We ran vdW-DF2 on ZnTiO3 (Cmc21) and found that its conventional cell volume (20 atoms) is 230.1 Å³ and its volume per atom is 11.51 Å³.
When Ti2CoAl2 (R3m) is calculated with EAM (force field), the unit cell volume (hexagonal axes, Z = 3) is 240.8 Å³.
We ran HSE06 on SrAsO3 (C2/m) and found that its unit-cell volume is 242.2 Å³, its number of formula units Z is 4 and its volume per atom is 12.11 Å³.
When SnGeSTe (R3m) is calculated with r²SCAN, the unit-cell volume (hexagonal axes) is 323.5 Å³ and the number of formula units Z is 3.
When CaAg₂VO₄ (P1̄, No. 2) is calculated with r2SCAN+U, the cell volume is 1198 Å³, the number of formula units Z is 10 and the volume per atom is 14.97 Å³.
We ran PBE+D3(BJ) on K₅AuCSe (R3m, No. 160) and found that its unit-cell volume (hexagonal axes, 24 atoms) is 886.6 Å³.
When CaAg₄P₂ (Cmmm, No. 65) is calculated with HSE06, the volume of the conventional unit cell is 259.7 Å³, the number of atoms in the cell is 14 and the volume per atom is 18.55 Å³.
We ran r²SCAN on YThO₂N (P3m1, No. 156) and found that its cell volume V is 74.50 Å³ and its number of atoms in the cell is 5.
We ran MACE-MPA-0+D3(BJ) (machine-learned potential) on ScGe₂NbO₈ (I4̄m2, No. 119) and found that its volume of the unit cell (24 atoms) is 275.7 Å³.
When Cu₂CdGeSe₃S (Cm, No. 8) is calculated with r2SCAN+rVV10, the unit cell volume (Z = 2) is 350.2 Å³.
We ran r²SCAN on Ti₄SiC₂ (Cmcm, No. 63) and found that its conventional cell volume (112 atoms) is 1462 Å³.
When Sr₃Ru₂FeO₉ (Cmcm, No. 63) is calculated with PBE+U, the volume of the unit cell is 763.2 Å³ and the number of formula units Z is 4.
We ran RPBE on simple cubic Bi and found that its unit cell volume is 36.29 Å³ and its number of atoms in the cell is 1.
When SnGeSe₄ (P4̄2₁m, No. 113) is calculated with PBE, the unit cell volume is 326.4 Å³, the number of formula units Z is 2 and the volume per atom is 27.20 Å³.
We ran PBEsol on TiVMo₂N₂ (Imm2, No. 44) and found that its volume of the conventional unit cell (12 atoms) is 135.0 Å³ and its volume per atom is 11.25 Å³.
When BiRhTe (P213) is calculated with r2SCAN+rVV10, the unit cell volume (12 atoms) is 279.4 Å³ and the volume per atom is 23.28 Å³.
We ran r²SCAN on Ga₂BN₃ (Imm2, No. 44) and found that its volume of the conventional unit cell is 112.4 Å³ and its number of formula units Z is 2.
We ran PET-OMat-S (machine-learned potential) on CePdBi (P6₃/mmc, No. 194) and found that its conventional cell volume is 156.7 Å³ and its number of formula units Z is 2.
When delafossite PdCoO2 (R-3m) is calculated with LDA, the volume of the unit cell (hexagonal axes, 12 atoms) is 117.7 Å³.
We ran PBE on Nb₃N₅ (Cmcm, No. 63) and found that its conventional cell volume is 414.8 Å³, its number of formula units Z is 4 and its volume per atom is 12.96 Å³.
We ran PBE+D3(BJ) on In₄Se₃S (C2/m, No. 12) and found that its volume of the conventional unit cell is 920.4 Å³ and its number of formula units Z is 4.
We ran r2SCAN+rVV10 on As₁₆S₁₇ (P2, No. 3) and found that its unit cell volume (33 atoms) is 866.2 Å³.
We ran HSE06 on Ba2SrLaO4 (C2/m) and found that its volume of the unit cell is 300.9 Å³, its number of atoms in the cell is 16 and its volume per atom is 18.80 Å³.
When Mn2Zn3Al3 (Pmmm) is calculated with PBEsol, the volume of the conventional unit cell (8 atoms) is 107.2 Å³.
We ran HSE06 on BaSiN₂ (C2/c, No. 15) and found that its unit cell volume (Z = 4) is 259.5 Å³.
We ran HSE06 on Cs2YInH6 (Fm-3m) and found that its unit cell volume is 874.0 Å³, its number of atoms in the cell is 40 and its volume per atom is 21.85 Å³.
We ran PBEsol on Au₆CdZrSe₆ (R3, No. 146) and found that its unit-cell volume (hexagonal axes, 42 atoms) is 1015 Å³.
When NaLaMgWO₆ (F4̄3m, No. 216) is calculated with r²SCAN, the volume of the unit cell is 479.6 Å³, the number of atoms in the cell is 40 and the volume per atom is 11.99 Å³.
We ran r²SCAN on LiCu2VSeS3 (Cm) and found that its conventional cell volume (16 atoms) is 350.6 Å³.
When HfMoPt₄ (Pmmm, No. 47) is calculated with vdW-DF-cx, the volume of the conventional unit cell is 94.75 Å³ and the number of atoms in the cell is 6.
When Li₄Zn₃CdP₄ (P4̄3m, No. 215) is calculated with PET-OMAD-S+D3(BJ) (machine-learned potential), the volume of the conventional unit cell is 183.1 Å³, the number of formula units Z is 1 and the volume per atom is 15.26 Å³.
When BiBr₃ (P2₁/c, No. 14) is calculated with r2SCAN+D4, the volume of the conventional unit cell is 522.7 Å³ and the number of formula units Z is 4.